crystal & symmetry & functional & result \\
\hline
Ca2ZrTiO6 & I4/m & MACE-MPA-0 (machine-learned potential) & unit cell volume 251.5 Å³; number of atoms in the cell 20 \\
C1 In1 & Fm-3m, No. 225 & SevenNet-l3i5 (machine-learned potential) & unit cell volume 113.5 Å³; number of atoms in the cell 8 \\
Au1 Si3 Sr1 & I4mm, No. 107 & PBEsol & unit cell volume 189.7 Å³; number of atoms in the cell 10; volume per atom 18.97 Å³ \\
B1 TaC & - & LAK & unit cell volume 90.76 Å³; number of atoms in the cell 8 \\
Br1 In1 O3 Sr2 & P4/nmm, No. 129 & r2SCAN+rVV10 & unit cell volume (14 atoms) 252.8 Å³; volume per atom 18.06 Å³ \\
Ba1 Ca1 O6 Ti2 & Pm, No. 6 & PBEsol & unit cell volume (10 atoms) 121.6 Å³ \\
C1 Ge3 Si2 & P3m1, No. 156 & PBE & unit cell volume (Z = 1) 113.3 Å³; volume per atom 18.88 Å³ \\
hexagonal InN & - & PBE+D3 & unit cell volume (Z = 2) 64.77 Å³ \\
Al1 N1 Zr3 & Cmcm, No. 63 & revTPSS & unit cell volume (Z = 4) 346.2 Å³ \\
C1 Ge3 Pb2 Si2 & Amm2, No. 38 & PET-OMat-S (machine-learned potential) & unit cell volume 381.7 Å³; number of formula units Z 2; volume per atom 23.86 Å³ \\
O6 Si2 Ti1 & C2/c, No. 15 & r2SCAN+rVV10 & unit cell volume 477.4 Å³; number of atoms in the cell 36 \\
Cr1 Cs2 F6 Na1 & Fm-3m, No. 225 & PBE+U & unit cell volume (40 atoms) 694.5 Å³; volume per atom 17.36 Å³ \\
NbCoAl & P4122 & r²SCAN & unit cell volume (12 atoms) 169.9 Å³ \\
HgZnSi2P4 & I-4 & PBEsol & unit cell volume 316.0 Å³; number of formula units Z 2 \\
H6 Li1 Na1 O6 Pt1 & P3, No. 143 & rVV10 & unit cell volume (Z = 1) 125.0 Å³ \\
B1 Pd2 & Pa-3, No. 205 & r²SCAN & unit cell volume (12 atoms) 147.2 Å³; volume per atom 12.27 Å³ \\
Mg3 N4 Sn1 Sr1 & Cm, No. 8 & PBEsol & unit cell volume (Z = 2) 253.3 Å³; volume per atom 14.07 Å³ \\
As1 N2 S1 Zr4 & P-6m2, No. 187 & r²SCAN & unit cell volume (8 atoms) 123.2 Å³ \\
CsCl-type ZrZn & - & r²SCAN & unit cell volume (2 atoms) 36.74 Å³ \\
Sr1 Y1 & P4/nmm, No. 129 & r²SCAN & unit cell volume 174.0 Å³; number of atoms in the cell 4 \\
Cu3 Ta1 Zr2 & P4/mmm, No. 123 & HSEsol & unit cell volume (Z = 1) 96.60 Å³ \\
Co3 Ni4 Pd1 & Cm, No. 8 & PET-OMat-S (machine-learned potential) & unit cell volume 183.0 Å³; number of atoms in the cell 16 \\
Si7 Sn1 & Amm2, No. 38 & r²SCAN & unit cell volume 347.7 Å³; number of formula units Z 2 \\
Au2 F8 Ni1 & C2/m, No. 12 & rVV10 & unit cell volume 305.1 Å³; number of atoms in the cell 22 \\